Computed values

Compound  Space group  Method  Remark  Enthalpy of mixing ΔH_mix from the Immm end members Hf₂PdSi₂ and Ta₂PdSi₂ [meV/atom]
Hf3TaPd2Si4  Cm  optB88-vdW  doubtful: it includes the strain energy of another functional's geometry  -6.188